Calculated properties

Task: estimate the DFT-HSE06 result for Al1 Cl6 Cs2 Tl1 in Fm-3m.
Answer: volume of the unit cell 1276 Å³, number of atoms in the cell 40 and volume per atom 31.89 Å³

Q: What does PET-OMat-S (machine-learned potential) give for Br1 Cs1 I2 K2 in Immm?
A: The unit-cell volume is 574.1 Å³ and the number of formula units Z is 2.

Q: What does PBE+U give for Na3 Ni1 O4 Pd1 in Cmcm?
A: The unit cell volume (Z = 4) is 503.3 Å³.

Task: estimate the DFT-r2SCAN result for CaO2 in Pa-3.
Answer: volume of the unit cell 159.9 Å³, number of atoms in the cell 12 and volume per atom 13.33 Å³

Q: What does PET-OMat-S (machine-learned potential) give for Co1 Ge1 Ir1 in P4/nmm?
A: The cell volume is 81.38 Å³ and the number of formula units Z is 2.

Task: estimate the PET-OMAD-S (machine-learned potential) result for Cs1 H1 Sn1 in Ama2.
Answer: unit-cell volume 387.7 Å³, number of atoms in the cell 12 and volume per atom 32.31 Å³

Q: What does DFT-r2SCAN give for C1 Cs1 N1 in R3m?
A: The volume of the conventional unit cell (hexagonal axes, Z = 3) is 228.4 Å³.

Q: What does DFT-r2SCAN give for Li18Ge4O17 in I-4?
A: The cell volume is 740.2 Å³ and the number of atoms in the cell is 78.

Task: estimate the DFT-PBEsol result for F6 Mn1 V1 in R-3.
Answer: volume of the conventional unit cell (hexagonal axes, 24 atoms) 307.9 Å³

Task: estimate the DFT-r2SCAN result for Ni1 Si2 Tc1 in P21.
Answer: cell volume 197.3 Å³ and number of atoms in the cell 16

Task: estimate the DFT-PBE result for Cu2InAlO4 in P312.
Answer: unit-cell volume 292.6 Å³ and number of formula units Z 3

Task: estimate the r2SCAN+rVV10 result for ScAsS in P4/nmm.
Answer: unit cell volume (Z = 2) 108.1 Å³